First-principles data

Within r2SCAN, wurtzite-stannite Cu2CdGeS4 [Pmn21] is found to have a magnetic moment of 0.00 μB per atom.
Within r2SCAN, Nd2NiB10 [Pbam, orthorhombic] is found to have a Nd 5d partial density of states at the Fermi level per eV per Nd atom of 0.30, a Ni 3d partial density of states at the Fermi level per eV per Ni atom of 0.43 and a B 2p partial density of states at the Fermi level per eV per B atom of 0.095.
Within r2SCAN, CsRb2KSb2O5 [Cm, monoclinic] is found to have an E(VB) − E(VB−1) of 0.39 eV.
La2CoSe [Cmcm, orthorhombic] was studied in r²SCAN+rVV10, where its bulk resistivity times mean free path along the axis where the product is largest equals 493 ×10⁻¹⁶ Ω m².
Within r2SCAN, a-Fe0.62Zr0.2P0.18 (remark: a learned potential made the glass) is found to have a density (d) of 6.910 g cm⁻³, an average coordination number of 12.0, a mean bond length ⟨d⟩ of 2.695 Å and a formation energy E_f of -0.292 eV per atom.
Within r2SCAN, ScZn11Ge [C2/m, monoclinic] is found to have an atomic volume of 15.2 Å^3/atom.
Ba2(Se2O5)(SeO3) [P-1, triclinic] was studied in r2SCAN, where its dE_g/dP equals -65.6 meV/GPa, its calculated hydrostatic deformation potential of the gap (dE_g/dlnV) equals 1.55 eV, its calculated volume deformation potential of the minimum direct band gap equals 1.17 eV and its bulk modulus equals 23.7 GPa.
Within r2SCAN, UBi2O6 [P-3m1, trigonal] is found to have a ΔHf of -2.17 eV per atom.
Within r2SCAN, Ru6ZnP4 [P-6m2] is found to have an imaginary part of the interband dielectric function at 3 eV of 16 and an imaginary part of the interband dielectric function at 5 eV of 13.
V_O in Ba3W2O9 [R-3c, rhombohedral] (18e (0.85, 0, 0.25)) was studied in r²SCAN with HSE06 band edges (remark: further charges may be stable), where its zero-phonon line for hole capture in charge state +1 equals 2.86 eV, its lattice relaxation energy for hole capture by the +1 charge state equals 1.46 eV, its average phonon energy ⟨ħω⟩ for hole trapping at a defect of charge +1 equals 49 meV, its lower limit of the Huang-Rhys parameter for hole capture at q = +1 equals 29.8 and its PL peak position for radiative hole capture by the +1 charge state equals 1.40 eV.
Within r2SCAN, PrRh6Ge4 [P-6m2, hexagonal] is found to have a stiffness matrix element C11 of 300 GPa, a stiffness matrix element C12 of 129 GPa, a stiffness matrix element C13 of 150 GPa, a stiffness matrix element C33 of 275 GPa and a stiffness matrix element C44 of 95.8 GPa.
Within r²SCAN+rVV10, the SrTl(110)/YPO4(110) interface is found to have a shortest interatomic distance across the interface of 2.51 Å and an interface dipole of -0.27 eV.
Within r2SCAN, VFeRhZn [F-43m, cubic] is found to have a stiffness matrix element C11 of 228 GPa, a stiffness matrix element C12 of 151 GPa and a stiffness matrix element C44 of 103 GPa.
Within HSE06, O_F-V_F in CaF2 [Fm-3m, cubic] (remark: the host may rearrange around O_F–v_F(+2)) is found to have a (+1/+2) charge transition level above the VBM of 1.64 eV and a (+1/+2) charge transition level below the CBM of 7.81 eV.
Within r²SCAN with HSE06 band edges, Al vacancy in La4Al2O9 [P21/c] (site 4e at 0.15 0.19 0.62) is found to have a zero-phonon line for electron capture in charge state -1 of 3.17 eV and an E_rel (e⁻ capture at q = -1) of 3.55 eV.
Y3CuGe2(001) [Pnma, orthorhombic] was studied in r²SCAN+rVV10, where its workfunction equals 3.65 eV.
Within r²SCAN+D3(BJ), Sb6SeS5 [P1, triclinic] (at 0.5 gigapascals) is found to have an atomic volume of 26.7 Å^3/atom.
Sc2Pd3Ga2 [C2/m, monoclinic] was studied in r2SCAN, where its CIE L* equals 75, its a* (CIELAB colour) equals 5, its CIELAB yellow-blue coordinate b* equals 4 and its chroma in the CIE L*a*b* colour space equals 7.
K6TiF12 [R-3, rhombohedral] was studied in r2SCAN, where its bulk resistivity times mean free path along the axis where the product is largest equals 200 ×10⁻¹⁶ Ω m² and its transport spin polarization equals -100 %.
Within HSE06 with spin–orbit coupling, electrons in 4H-SnSe2 [P63mc] is found to have a thermopower S with 1e+18 carriers/cm³ at room temperature of -448 uV/K, a thermopower S with 1e+19 carriers/cm³ at room temperature of -254 uV/K, a thermopower S with 1e+20 carriers/cm³ at room temperature of -94 uV/K and a thermopower S with 1e+21 carriers/cm³ at room temperature of -26 uV/K.
Ba3CrHf2O9 [C2/m, monoclinic] was studied in HSE06, where its calculated smallest direct gap equals 2.16 eV and its calculated band gap including spin-orbit coupling equals 2.12 eV.
Within r2SCAN, Ag2MgInS4 [I-4, tetragonal] is found to have an EFG Vzz (Mg) of 0.02 ×10²¹ V/m², an EFG Vzz (In) of 0.06 ×10²¹ V/m², a η of the EFG at In of 0.00, a modulus of the indium nuclear quadrupole coupling e²Qq/h of 1.04 MHz, a position of the highest-frequency peak in the indium NQR spectrum of 0.174 MHz and an EFG Vzz (S) of 5.59 ×10²¹ V/m².
Within r2SCAN, DyMoO4F [P2_1/c, monoclinic] is found to have a single-axis rms displacement u_rms (Dy, 298 K) of 0.074 Å, a single-axis rms displacement u_rms (Mo, 298 K) of 0.076 Å, a single-axis rms displacement u_rms (O, 298 K) of 0.103 Å and a single-axis rms displacement u_rms (F, 298 K) of 0.108 Å.
Within Boltzmann equation in PET-MAD, on a structure that the potential relaxed and DFT didn't, LiBeAlV2O8 [P3] (temperature: 300) is found to have a κC/(κP + κC) at room temperature (phonon BTE, ML potential) of 3.49 %, a relative weight of the four-phonon channel in the scattering of phonons that carry heat, from MLIP-based Boltzmann transport at room temperature of 4.9 %, a phonon mean free path at 50% cumulative lattice thermal conductivity at room temperature (BTE, machine-learning potential) of 38.6 nm, a lattice contribution to the a-axis thermal conductivity at room temperature (MLFF + BTE) of 9.80 W/mK, a κph,b (300 K, MLIP + BTE) of 9.80 W/mK and a lattice thermal conductivity along the c axis at room temperature (BTE, MLIP) of 8.18 W/mK.
Within r²SCAN+rVV10, BaSr3Zr4Se12 [Pm, monoclinic] is found to have an EFG Vzz (Ba) of 6.43 ×10²¹ V/m², a η of the EFG at Ba of 0.18, a modulus of the barium nuclear quadrupole coupling e²Qq/h of 36.7 MHz and a position of the highest-frequency peak in the barium NQR spectrum of 18.5 MHz.
Cm2GeMoO8 [I-4, tetragonal] was studied in r2SCAN, where its ab-plane effective electron mass equals 2.7 m_e and its effective electron mass in the c direction equals 35 m_e.
beta-LiPb was studied in r2SCAN (remark: metallic, and in good metals electrons carry most of the heat), where its bulk modulus divided by modulus of rigidity equals 3.29, its longitudinal wave velocity equals 2.49 km s⁻¹, its transverse speed of sound equals 1.16 km s⁻¹, its Debye velocity equals 1.31 km s⁻¹, its Debye temperature equals 138 K and its lower limit of lattice thermal conductivity equals 0.34 W/mK.
In experiments on CrAs (B31 (MnP type), Pnma), the density is 6.81 g/cm³. Within r2SCAN, CrAs [P6_3/mmc, hexagonal] is found to have a G of 67.6 GPa, an elastic modulus (E) of 166 GPa, a Poisson ratio of 0.23, a theoretical density of 6.31 g cm⁻³, a bulk modulus of 103 GPa and an A^U of 0.57.
Within r2SCAN, Mg12ZnGa3 [P4/mmm] is found to have an average Zn Bader charge of -2.52 e and an average Ga Bader charge of -3.59 e.
Within HSE06, mullite-type Bi2Ga4O9(001) (top layer a half-occupied layer of Bi2O2, then 2 O, from the bulk band edges) is found to have a surface electron affinity (EA) of 1.65 eV.
Cu_i in bixbyite In2O3 [Ia-3, cubic] was studied in r²SCAN with HSE06 band edges, where its zero-phonon line for hole capture in charge state +1 equals 1.53 eV.
C10H16ClN [P2_1, monoclinic] was studied in r²SCAN+rVV10, where its energy above the hull (EAH) equals 108 meV per atom, its cohesive energy per atom equals 4.49 eV per atom and its theoretical density equals 1.15 g cm⁻³.